Simulation summary

When stillwellite-type strontium boroarsenate is calculated with r²SCAN shifted to the HSE06 gap, the refractive index at 589 nm (E ⊥ c) is 1.70 and the n (E ∥ c, λ = 589 nm) is 1.73. When C5H8F4N2O (space group C2/c, #15) (at p = 1.5 GPa) is calculated with r²SCAN+D3(BJ), the lowest zone-centre optic mode frequency (negative when imaginary) is 20.48 cm^-1. When Y10PtAl3 (space group P63/mmc) is calculated with r2SCAN, the calculated E_gap with SO coupling is 0.00 eV. We ran r2SCAN on the (0001) face of calcium iridium oxide (CaIr2O6) (space group P-31m, #162) (outermost layer half a layer of Ca, subsurface 3 O, from the bulk band edges) and found that its VBM depth below vacuum is 6.18 eV. We ran HSE06, as a correction to r²SCAN+rVV10 on the (010) face of lead niobium molybdenum sulfide (PbNb2Mo4S12) (space group Pnnm, #58) (against: TiO2) and found that its surface ionization energy (HSE06) is 4.78 eV and its surface EA (HSE06) is 3.41 eV. When Bi2F7 (space group P21/m) is calculated with r²SCAN+rVV10, the energy above the convex hull is 16 meV/atom, the cohesive energy per atom is 3.68 eV per atom, the crystal density is 6.99 g/cm³ and the ΔEf with SOC is -2.302 eV per atom. We ran HSE06 on NaAgHgCl4 (space group Imma) and found that its calculated VBM–CBM gap is 2.24 eV. When thallium rhenium chloride (TlReCl6) (space group C2/c, #15) is calculated with r²SCAN+rVV10, the calculated E_gap with SO coupling is 0.00 eV. When γ-Sr2GeSe4 (absolute temperature 300 K) is calculated with r²SCAN+rVV10, the median free path of the heat carriers is 5.7 nm, the median speed of heat-carrying phonons is 1.5 km s⁻¹ and the κ-weighted median phonon relaxation time is 3.9 ps. We ran r²SCAN with HSE06 band edges on a Si_As center in Mg2AsN3 (space group Cmc21, #36) (Δμ from equilibrium with the host's decomposition products) (remark: further charges may be stable) and found that its formation energy with the Fermi level at midgap is 0.48 eV. When zinc manganese aluminum selenide (ZnMnAl4Se8) (space group C2, #5) is calculated with r2SCAN, the mean energy of the filled selenium 4p states measured from the valence band edge is -2.25 eV. When MgTeF6 (space group R-3, #148) is calculated with r2SCAN, the calculated VBM–CBM gap is 4.82 eV. We ran r2SCAN on the Ta-V compound TaV (space group P63/mmc, #194) and found that its compression modulus is 209 GPa. We ran r2SCAN on the Ca-Y-In compound CaYIn (space group P63/mmc, #194) and found that its density of states at the Fermi energy is 0.15 per eV per atom. When a V_N center in C14H14N12O6Zn (space group P-1, #2) (Wyckoff site 2i, x = 0.0, y = 0.1, z = 0.24) is calculated with HSE06 (remark: further charges may be stable), the (0/-1) acceptor level above the valence band is 2.90 eV and the (0/-1) acceptor level below the conduction band is 1.24 eV. We ran r2SCAN on the Sr-Ca-Zn compound Sr3Ca12Zn (space group P4/mmm, #123) and found that its plasma frequency is 2.80 eV, its root mean square (RMS) electron velocity on the Fermi surface is 3.14 ×10⁵ m/s, its product of electrical resistivity ρ and carrier mean free path λ is 22.5 ×10⁻¹⁶ Ω m², its lowest Drude plasma frequency is 2.53 eV, its maximum plasma frequency is 2.93 eV and its best-axis ρλ is 21.0 ×10⁻¹⁶ Ω m². We ran r2SCAN on Ba2CrHO3 (space group Immm, #71) and found that its magnetic moment is 0.00 μ_B/atom. When half-Heusler TbPdBi is calculated with r²SCAN+rVV10 (remark: 4f levels left out), the energy above the convex hull is 0.0 meV/atom, the crystal density is 10.69 g/cm³ and the ΔEf with SOC is -1.045 eV per atom. We ran r2SCAN on a Ga_Ge center in a sheet of Ge2PtSe2Te2 (1/10 substitution) and found that its lattice parameter a is 3.824 Å, its b is 11.46 Å, its out-of-plane distance between the outermost atoms is 6.286 Å, its average bond length at the dopant site (4 nearest neighbors) is 2.547 Å and its per-atom area change ΔA/A0 is 0.376 %. When Fe3Al2B2 (space group P2/m) is calculated with r2SCAN, the compression modulus is 176 GPa. We ran r²SCAN with HSE06 band edges on a La_Ca center in CaSi(BO3)2 (space group R-3, #148) and found that its full width at half maximum of the emission band at 300 K for hole capture at charge 0 is 1.05 eV. We ran r²SCAN+rVV10 on the Cs-Yb-Mg-Bi compound Cs2YbMgBi2 (space group P-4m2, #115) and found that its compression modulus is 19 GPa. When In3AlSbAs3 (space group R3m) is calculated with PET-OMat-S (machine-learned potential), the lowest zone-centre optic mode frequency (negative when imaginary) is 34.95 cm^-1. We ran r2SCAN on ScNbO4 (scandium niobate) (space group C2/c, #15) and found that its compression modulus is 166 GPa.